DFT results

With MACE-MPA-0 (machine-learned potential), we obtain for monoclinic GaIn4PAs4 [Cm] a unit cell volume of 556.7 Å³, a number of atoms in the cell of 20 and a volume per atom of 27.83 Å³.